Simulation summary

r2SCAN meta-GGA gives LaNiIr (P-6m2, hexagonal) an abs(CQ) for Ni of 20.8 MHz and a highest-frequency Ni NQR line of 10.4 MHz.
rigid-ion Morse (force field) predicts that SrCaO2 (R-3m) has a softest optical mode frequency at q = 0 (negative if unstable) of 162.3 cm^-1.
r²SCAN+U gives TlFeCr2O8 (C2/m, monoclinic) an EFG tensor eigenvalue Vzz for Tl of -10.7 ×10²¹ V/m², a Tl-site field-gradient asymmetry parameter of 0.13, an EFG tensor eigenvalue Vzz for Fe of 0.34 ×10²¹ V/m², a Fe-site field-gradient asymmetry parameter of 0.30, an EFG tensor eigenvalue Vzz for Cr of 0.86 ×10²¹ V/m² and a Cr-site field-gradient asymmetry parameter of 0.88.
r²SCAN+rVV10 gives Ba2NpSe4 (Pbam, orthorhombic) a CBM effective mass of 5.70 mₑ.
r²SCAN+U predicts that Ba3CrHf2O9 (C2/m, monoclinic) has a mean Cr spin moment together with the spin it induces in its surroundings of 2 μB.
r²SCAN + SOC predicts that holes in rock-salt LaSb (Fm-3m) (remark: The undoped crystal's own electrons and holes change the coefficient by 10 μV/K or more up to 10²⁰ per cm³ at 300 K, up to 10²⁰ at 600 K and up to 10²⁰ at 900 K, and the second set's often at heavier doping and lower temperature too. Those values, of which some even have their sign reversed, hang on the overlap, and on giving electrons and holes the same relaxation time. r2SCAN can close a real gap. HSE06 gives these bands no gap) has a S at carrier concentration 1e+18 cm⁻³ and T = 600 K of -24 μV/K, a S at carrier concentration 1e+19 cm⁻³ and T = 600 K of -23 μV/K, a S at carrier concentration 1e+20 cm⁻³ and T = 600 K of -10 μV/K and a S at carrier concentration 1e+21 cm⁻³ and T = 600 K of 68 μV/K.
DD-RSH-CAM predicts that In incorporated on the Cd sublattice (InCd) in HgCdTe2 (P-4m2, tetragonal) (remark: further charges may be stable) has an ε(+/0) − Ev of 0.96 eV and an Ec − ε(+/0) of 0.00 eV.
SevenNet-l3i5 (machine-learned potential) predicts that CaIn2SnO6 (R3, rhombohedral) has a volume of 13.6 Å^3/atom.
r2SCAN meta-GGA predicts that Na3Ag2IrO6 (C2/m, monoclinic) has a DOS at EF with SOC of 0.31 per eV per atom.
r2SCAN meta-GGA predicts that Ba2CaSn2 (C2/m) has an optical absorption per unit volume of a small spherical particle in water between 400 and 700 nm of 15 μm²/μm³ and an optical absorption per unit volume of a small spherical particle in water between 700 and 1350 nm of 3.2 μm²/μm³.
HISS predicts that a neutral Ag-on-Al antisite defect (AgAl) (site 4 of 4) in AgGa2Al5 (C2/m, monoclinic) (calculated in a cell of 32 atoms) has a D(E) averaged from about 0.4 eV below to about 0.4 eV above EF of 0.288 states/eV per atom.
r2SCAN meta-GGA predicts that Nb6Mo (C2/m, monoclinic) has an optical absorption per unit volume of a small spherical particle in water between 400 and 700 nm of 12 μm²/μm³ and an optical absorption per unit volume of a small spherical particle in water between 700 and 1350 nm of 4.4 μm²/μm³.